First-principles data

| crystal | space group | theory | result |
|---|---|---|---|
| triclinic ScBiTe₃ | P1̄, #2 | DFT (PBEsol) | volume of the unit cell 645.9 Å³; number of formula units Z 4; volume per atom 32.30 Å³ |
| orthorhombic ScCoH₄ | Cmcm, #63 | DFT (r2SCAN) | cell volume 171.8 Å³; number of formula units Z 4 |